crystal	space group	system	method	result
Na₂AcTcN₄	Pmn2₁, #31	-	r2SCAN meta-GGA	EFG V_zz (Na) 1.03 ×10²¹ V/m²; (V_xx − V_yy)/V_zz at the Na site 0.88; size of the Na NMR quadrupolar coupling C_Q 2.59 MHz; max. NQR freq. (Na) 1.45 MHz; EFG V_zz (Ac) 6.35 ×10²¹ V/m²; (V_xx − V_yy)/V_zz at the Ac site 0.89
Ca3LaCo4N4	P-42m	double counting: following, bands: r2scan, kelvin: 600	r2SCAN+DMFT at 600 K	DMFT magnetic-ion character of the band-edge states (lesser of the two edge values, 0 if there is no gap or a broad band defines it) 0.00 %